Calculated properties

[r2SCAN+rVV10] La5As4Se (Immm): cell volume V (20 atoms) = 583.0 Å³, volume per atom = 29.15 Å³
[r2SCAN+rVV10] C10H14O (Cmc21): cell volume V = 734.0 Å³, number of atoms in the cell = 100
[WC] TaTl₃Te₄ (#217): cell volume V = 544.6 Å³, number of atoms in the cell = 16, volume per atom = 34.04 Å³
[MACE-MPA-0 (machine-learned potential)] Hg₇S₃Te₄ (#44): cell volume V = 913.4 Å³, number of atoms in the cell = 28
[DFT (r2SCAN)] PbLi₂GeS₃Se (#8): cell volume V (Z = 2) = 348.7 Å³
[DFT (r2SCAN)] Ba4Pd4Te3Se (Imm2): cell volume V (24 atoms) = 683.8 Å³, volume per atom = 28.49 Å³
[DFT (PBE)] Sb3Ga4As7 (R3m) (remark: doubtful: the cells may differ in a second way, such as a distortion that only some of them made, so their differences needn't come from the stated change): cell volume V (hexagonal axes) = 1064 Å³, number of formula units Z = 3
[DFT (PBEsol)] Zn₃MgBa₄Ge₄ (#121): cell volume V = 621.1 Å³, number of formula units Z = 2
[DFT (r2SCAN)] Ni₂SrGe (#63): cell volume V = 308.8 Å³, number of atoms in the cell = 16, volume per atom = 19.30 Å³
[r2SCAN+U] Pu₄CeO₁₀ (#139): cell volume V (30 atoms) = 396.9 Å³
[PET-OMAD-S (machine-learned potential)] Li2YSbTe3Se (Pm): cell volume V = 210.7 Å³, number of formula units Z = 1
[SevenNet-l3i5 (machine-learned potential)] Sr₄SeTe₃ (#65): cell volume V = 581.1 Å³, number of formula units Z = 2, volume per atom = 36.32 Å³
[DFT (PBEsol)] Ga₄In₃P₇ (#160): cell volume V (hexagonal axes) = 937.3 Å³, number of atoms in the cell = 42
[DFT (PBEsol)] AlGaIn₃As₅ (#8): cell volume V = 517.0 Å³, number of formula units Z = 2, volume per atom = 25.85 Å³
[DFT (PBEsol)] L10 FeNi (P4/mmm): cell volume V = 21.49 Å³, number of atoms in the cell = 2, volume per atom = 10.75 Å³
[DFT (PBEsol)] Co₂Gd₂Si₅Ge (#38): cell volume V = 313.0 Å³, number of formula units Z = 2
[DFT (r2SCAN)] NbCaB₄ (#191): cell volume V (6 atoms) = 62.64 Å³, volume per atom = 10.44 Å³
[MACE-MPA-0 (machine-learned potential)] Mg2CdZnO4 (Pm): cell volume V = 106.5 Å³, number of formula units Z = 1
[r2SCAN+U] Ca2CrReO6 (P21/c): cell volume V = 224.4 Å³, number of atoms in the cell = 20
[DFT (PBE)] CsTa3O6(SeO3)2 (P-3m1): cell volume V = 297.9 Å³, number of atoms in the cell = 18
[DFT (PBEsol)] Co₆UGe₆ (#191): cell volume V = 170.7 Å³, number of atoms in the cell = 13
[hybrid DFT (HSE06)] Ag₄LaCa (#44): cell volume V = 293.6 Å³, number of atoms in the cell = 12, volume per atom = 24.47 Å³
[r2SCAN+rVV10] PaInSe₃ (#63): cell volume V = 594.8 Å³, number of atoms in the cell = 20
[r2SCAN+rVV10] Ta₈AlCsSiTe₈ (#75): cell volume V = 514.3 Å³, number of atoms in the cell = 19